{"formula": "Sr3FeSbO7", "sg": "I4mm", "xc": "r²SCAN+U and HSE06", "maximum longitudinal piezoelectric coefficient e_33* [C/m²]": 1.47, "maximum longitudinal piezoelectric strain coefficient [pC/N]": 12.0, "max. shear d coefficient [pC/N]": 11.0, "unsigned hydrostatic piezo coefficient d_h [pC/N]": 7.5, "maximum longitudinal piezoelectric voltage coefficient g_33* [mV m/N]": 83.8, "maximum thickness-mode electromechanical coupling coefficient k_t² [%]": 10.2}
{"formula": "defect chalcopyrite HgIn2Te4", "sg": "I-4", "xc": "r²SCAN+rVV10 and r²SCAN", "maximum longitudinal piezoelectric coefficient e_33* [C/m²]": 0.24, "maximum longitudinal piezoelectric strain coefficient [pC/N]": 5.8, "max. shear d coefficient [pC/N]": 11.0, "unsigned hydrostatic piezo coefficient d_h [pC/N]": 0.0, "maximum longitudinal piezoelectric voltage coefficient g_33* [mV m/N]": 46.5, "maximum thickness-mode electromechanical coupling coefficient k_t² [%]": 0.8}
{"formula": "YBiTe3", "sg": "R3m", "xc": "r²SCAN+rVV10 and r²SCAN", "maximum longitudinal piezoelectric coefficient e_33* [C/m²]": 0.94, "maximum longitudinal piezoelectric strain coefficient [pC/N]": 19.6, "max. shear d coefficient [pC/N]": 21.4, "unsigned hydrostatic piezo coefficient d_h [pC/N]": 23.4, "maximum longitudinal piezoelectric voltage coefficient g_33* [mV m/N]": 124, "maximum thickness-mode electromechanical coupling coefficient k_t² [%]": 11.9}
{"formula": "Sr5(BO3)3Br", "sg": "C2221", "xc": "r2SCAN", "maximum longitudinal piezoelectric coefficient e_33* [C/m²]": 0.28, "unsigned hydrostatic piezo coefficient d_h [pC/N]": 0.0, "maximum thickness-mode electromechanical coupling coefficient k_t² [%]": 0.8, "max. e31,f (clamped film) [C/m²]": 0.97}